Y12Ru3In2 (space group I4/mmm, tetragonal)
functional: r2SCAN meta-GGA
plasma frequency: 2.09 eV
vF,rms: 2.43 ×10⁵ m/s
figure of merit ρ0λ: 32.1 ×10⁻¹⁶ Ω m²
minimum unscreened plasma frequency: 1.93 eV
ωp,max: 2.39 eV
ρλ product along the best axis: 25.9 ×10⁻¹⁶ Ω m²

TiV3C2As2 (space group P3m1, trigonal)
functional: r2SCAN meta-GGA
plasma frequency: 3.14 eV
vF,rms: 3.86 ×10⁵ m/s
figure of merit ρ0λ: 20.2 ×10⁻¹⁶ Ω m²
minimum unscreened plasma frequency: 3.06 eV
ωp,max: 3.29 eV
ρλ product along the best axis: 18.7 ×10⁻¹⁶ Ω m²